Calculations on Lu1 Na1 Se2 (#166) with MACE-MPA-0 (machine-learned potential) yield a cell volume (hexagonal axes) of 300.5 Å³ and a number of formula units Z of 3.